| compound | symmetry | case | theory | remark | result |
|---|---|---|---|---|---|
| VCu3 | I4/mmm | on the lattice of VNi3 | MACE-MPA-0 (machine-learned potential) | - | frequency of the lowest Γ-point optical mode (negative values denote imaginary frequencies) 181.8 1/cm |
| MgMoN₂ | P6₃/mmc, #194 | +2% uniaxial strain parallel to [0001] | GGA-PBEsol | - | frequency of the lowest Γ-point optical mode (negative values denote imaginary frequencies) 115.6 1/cm; average κL at 300 K 50.15 W/mK; phonon thermal conductivity κph in the plane normal to c at 300 K 62.52 W/mK; phonon thermal conductivity along the c-axis at 300 K 25.43 W/mK; mean phonon thermal conductivity κph at 300 K, excluding phonon-isotope scattering 60.37 W/mK |
| In3AlSb4 | Pm | - | GGA-PBEsol | - | frequency of the lowest Γ-point optical mode (negative values denote imaginary frequencies) 29.16 1/cm |
| Ni₃InSn₂ | P6/mmm, #191 | -1.5% (0001) biaxial strain | r²SCAN | - | frequency of the lowest Γ-point optical mode (negative values denote imaginary frequencies) 84.01 1/cm |
| NiAs-type SnCu | P63/mmc | +2% biaxial strain in the (0001) plane | r²SCAN | - | frequency of the lowest Γ-point optical mode (negative values denote imaginary frequencies) 100.9 1/cm |
| MgPbSn₂Te₄ | P2/m, #10 | +4.5% (001) biaxial strain | PET-MAD-S 1.6 (machine-learned potential) | - | frequency of the lowest Γ-point optical mode (negative values denote imaginary frequencies) -44.49 1/cm |
| Ga3AlNAs3 | Amm2 | - | GGA-PBEsol | - | frequency of the lowest Γ-point optical mode (negative values denote imaginary frequencies) 57.00 1/cm |
| CsZn₄P₃ | P4/mmm, #123 | - | GGA-PBEsol | - | frequency of the lowest Γ-point optical mode (negative values denote imaginary frequencies) 49.35 1/cm |
| Al3BNP3 | Cm | at 4 GPa | r²SCAN | - | frequency of the lowest Γ-point optical mode (negative values denote imaginary frequencies) 113.6 1/cm |
| W₃Mn | Cmmm, #65 | - | HSE | doubtful | frequency of the lowest Γ-point optical mode (negative values denote imaginary frequencies) 79.62 1/cm |
| VRhNiZn | P4mm | - | GGA-PBEsol | - | frequency of the lowest Γ-point optical mode (negative values denote imaginary frequencies) 133.1 1/cm |
| purple gold (AuAl₂) | - | - | HSE | - | frequency of the lowest Γ-point optical mode (negative values denote imaginary frequencies) 227.8 1/cm |
| HgZn2CdSSe3 | Cm | -1.5% biaxial strain in the (001) plane | PET-OMat-S (machine-learned potential) | - | frequency of the lowest Γ-point optical mode (negative values denote imaginary frequencies) 24.94 1/cm |
| Sc₃RhNi₂ | P4/mmm, #123 | - | GGA-PBEsol | - | frequency of the lowest Γ-point optical mode (negative values denote imaginary frequencies) 94.83 1/cm |
| VPtGa | P6₃/mmc, #194 | - | GGA-PBEsol | not the ground state; doubtful | frequency of the lowest Γ-point optical mode (negative values denote imaginary frequencies) -75.02 1/cm |
| 3R-MoS₂ | R3m, #160 | -1.5% uniaxial strain parallel to [112̄0] | rev-vdW-DF2 | - | frequency of the lowest Γ-point optical mode (negative values denote imaginary frequencies) 281.2 1/cm |
| AlB₂ | P6/mmm, #191 | +2.4% uniaxial strain parallel to [112̄0] | SG4 | - | frequency of the lowest Γ-point optical mode (negative values denote imaginary frequencies) 280.2 1/cm |
| YScAu₂O₆ | P2/m, #10 | - | GGA-PBEsol | - | frequency of the lowest Γ-point optical mode (negative values denote imaginary frequencies) 44.28 1/cm |
| MgNbCo₂ | P4/mmm, #123 | - | r²SCAN | - | frequency of the lowest Γ-point optical mode (negative values denote imaginary frequencies) 167.5 1/cm |
| HfZrBi | I4/mmm | - | HSE | - | frequency of the lowest Γ-point optical mode (negative values denote imaginary frequencies) 49.79 1/cm |
| In₂GaPSb₂ | P3m1, #156 | - | MACE-MPA-0 (machine-learned potential) | - | frequency of the lowest Γ-point optical mode (negative values denote imaginary frequencies) 23.85 1/cm |
| FePdNi4 | F-43m | - | HSE | doubtful: the run may have ended in a false, metastable or unconverged electronic or spin state | frequency of the lowest Γ-point optical mode (negative values denote imaginary frequencies) 50.40 1/cm |
| Zn₅S₃Se₂ | R3̄m, #166 | - | GGA-PBEsol | - | frequency of the lowest Γ-point optical mode (negative values denote imaginary frequencies) -53.76 1/cm |
| GaBP₂ | P3m1, #156 | - | PET-OMAD-S+D3(BJ) (machine-learned potential) | - | frequency of the lowest Γ-point optical mode (negative values denote imaginary frequencies) 57.37 1/cm |
| NaSr₂LaTe₄ | P2/m, #10 | - | HSE | - | frequency of the lowest Γ-point optical mode (negative values denote imaginary frequencies) 47.12 1/cm |
| Zn₄SSeTe₂ | Cm, #8 | +1.5% uniaxial strain parallel to [010] | GGA-PBEsol | - | frequency of the lowest Γ-point optical mode (negative values denote imaginary frequencies) 47.51 1/cm |
| Sc2PdAl3 | R-3m | - | HSE12s | - | frequency of the lowest Γ-point optical mode (negative values denote imaginary frequencies) 125.6 1/cm |
| ZrTiAu₈ | P4/m, #83 | - | GGA-PBEsol | - | frequency of the lowest Γ-point optical mode (negative values denote imaginary frequencies) 56.74 1/cm |
| Ba₄Hf₃O₁₀ | I4/mmm, #139 | at 4 gigapascals | r²SCAN | - | frequency of the lowest Γ-point optical mode (negative values denote imaginary frequencies) 52.33 1/cm; average high-frequency dielectric constant 4.229; mean long-wavelength refractive index 2.057; birefringence (ne − no) 0.011 |
| CdHgSe₂ | R3m, #160 | - | GGA-PBEsol | - | frequency of the lowest Γ-point optical mode (negative values denote imaginary frequencies) 20.38 1/cm |
| CuGa₂Te₄ | I4̄2m, #121 | orthorhombic Fmm2 starting geometry | HSE | - | frequency of the lowest Γ-point optical mode (negative values denote imaginary frequencies) 60.57 1/cm |
| Zr₄RuCu | Cmmm, #65 | +1% (100) biaxial strain | HSE | - | frequency of the lowest Γ-point optical mode (negative values denote imaginary frequencies) 104.2 1/cm |